Simulation summary

Pd₂Ni₆N(111) surface [Fm3̄m, cubic], film 8.4 angstroms in thickness by PBEsol+DMFT -> linear specific heat coefficient γ 73.233 mJ/(mol K²)
Ni₂Cu(001) surface [I4₁/amd, tetragonal], film 10.5 angstroms in thickness by PBEsol+DMFT -> linear specific heat coefficient γ 49.17 mJ/(mol K²)
Pd4Sn [Fdd2] by PBEsol+DMFT -> linear specific heat coefficient γ 4.705 mJ/(mol K²)
Ti₂BiSb₃ [Fmm2, orthorhombic], (001)-plane biaxial strain: -0.5% by PBEsol+DMFT -> linear specific heat coefficient γ 4.638 mJ/(mol K²)
ordered Hf₀.₇₅Zr₀.₂₅Fe [P4/mmm, tetragonal] by PBEsol+DMFT -> linear specific heat coefficient γ 2.784 mJ/(mol K²)
Co₂NiAl [P4/mmm, tetragonal], at 3 GPa by PBEsol+DMFT -> linear specific heat coefficient γ 50.04 mJ/(mol K²)
TiTa₂W₃ [P4/mmm, tetragonal] by PBEsol+DMFT -> linear specific heat coefficient γ 15.378 mJ/(mol K²)
Ca₂Fe₂N₃ [C2/m, monoclinic], -2.4% uniaxial strain parallel to [010] by PBEsol+DMFT -> linear specific heat coefficient γ 23.989 mJ/(mol K²)
Mo₂ZnO₄ [Fd3̄m, cubic], -0.75% uniaxial strain parallel to [110] by PBEsol+DMFT (remark: doubtful: the k-mesh, or the interpolation on it, may be too coarse) -> linear specific heat coefficient γ 6.398 mJ/(mol K²)
RuGe [P6/mmm] by PBEsol+DMFT -> linear specific heat coefficient γ 7.982 mJ/(mol K²)
Ni₃GaVSe₈ [R3m, rhombohedral] by PBEsol+DMFT -> linear specific heat coefficient γ 20.90 mJ/(mol K²)
TaTi₂Si₃C₆ [P3m1, trigonal] by PBEsol+DMFT -> linear specific heat coefficient γ 9.94 mJ/(mol K²)
W2CrPdN [P4/mmm] by PBEsol+DMFT -> linear specific heat coefficient γ 15.150 mJ/(mol K²)
Mn₃Rh [P4̄m2, tetragonal], under +5.4% shear between [001] and [110] by PBEsol+DMFT -> linear specific heat coefficient γ 54.64 mJ/(mol K²)
Hf₂Mn₃Co [R3̄m, rhombohedral] by PBEsol+DMFT -> linear specific heat coefficient γ 41.478 mJ/(mol K²)
ZrV₂S₄Se₂ [P3̄m1, trigonal], under biaxial strain of -2.25% in the (0001) plane, other dimensions fixed by PBEsol+DMFT -> linear specific heat coefficient γ 39.465 mJ/(mol K²)
PtPd3 [Cmmm] by PBEsol+DMFT -> linear specific heat coefficient γ 15.628 mJ/(mol K²)
TiWAl₁₀ [P312, trigonal], (0001)-plane biaxial strain: +1% by PBEsol+DMFT -> linear specific heat coefficient γ 17.75 mJ/(mol K²)
FeIr₂Al₄ [P4/mmm, tetragonal] by PBEsol+DMFT -> linear specific heat coefficient γ 7.224 mJ/(mol K²)
CoSn, (101̄0)-cut slab, thickness ≈ 10 Å, Si substituted for the outermost Sn by PBEsol+DMFT -> linear specific heat coefficient γ 12.850 mJ/(mol K²)
TaPd7 [C2/m] by PBEsol+DMFT -> linear specific heat coefficient γ 9.480 mJ/(mol K²)
Co3AuN [Pm-3m] by PBEsol+DMFT -> linear specific heat coefficient γ 86.05 mJ/(mol K²)
L12 VPd₃ by PBEsol+DMFT -> linear specific heat coefficient γ 72.76 mJ/(mol K²)
NbPt₃ [Pm3̄m, cubic], fixed NbIr₃ cell by PBEsol+DMFT -> linear specific heat coefficient γ 16.104 mJ/(mol K²)
Fe₃Sn₂ [R3̄m, rhombohedral], at 3 GPa by PBEsol+DMFT -> linear specific heat coefficient γ 112.05 mJ/(mol K²)
CrC [Cmcm, orthorhombic], fixed CrB cell by PBEsol+DMFT -> linear specific heat coefficient γ 5.024 mJ/(mol K²)
HfNbSi₂C₄ [Pm, monoclinic], 1:1 superlattice by PBEsol+DMFT -> linear specific heat coefficient γ 5.760 mJ/(mol K²)
Y3Rh2Au3 [P-62m], (10-10) surface, 6.2 Å film by PBEsol+DMFT -> linear specific heat coefficient γ 10.528 mJ/(mol K²)
MoTe₃S₈ [R3̄m, rhombohedral] by PBEsol+DMFT -> linear specific heat coefficient γ 21.07 mJ/(mol K²)
B19 TiAu [Pmma, orthorhombic] by PBEsol+DMFT -> linear specific heat coefficient γ 15.474 mJ/(mol K²)
InTaNi₂ [P4/mmm, tetragonal] by PBEsol+DMFT -> linear specific heat coefficient γ 6.560 mJ/(mol K²)
NbSnPtSe₆ [R3, rhombohedral], at 1 GPa by PBEsol+DMFT -> linear specific heat coefficient γ 10.674 mJ/(mol K²)